Computed values

[r2SCAN+rVV10 shifted to the HSE06 gap] tetragonal Rb2K5O2Br3 (I4/mmm): calculated onset above band gap = 0.19 eV, onset of direct absorption at 10 per μm = 5.58 eV, direct absorption at 589 nm = 0.00 per μm, efficiency of an ideal solar cell 0.5 μm thick by direct absorption = 14.5 %
[r2SCAN+rVV10 shifted to the HSE06 gap] tetragonal ZrOTe (P4/nmm): calculated onset above band gap = 0.41 eV, onset of direct absorption at 10 per μm = 1.97 eV, direct absorption at 589 nm = 16 per μm, efficiency of an ideal solar cell 0.5 μm thick by direct absorption = 21.6 %